Simulation summary

formula & space group & system & theory & remark & applied uniaxial stress (σ > 0 for tension) [GPa] \\
\hline
Ir2 Mn1 & Cmmm, No. 65 & +1.2% uniaxial strain parallel to [010] & DFT-PBEsol & doubtful: two programs disagree under PBEsol & 2.813 \\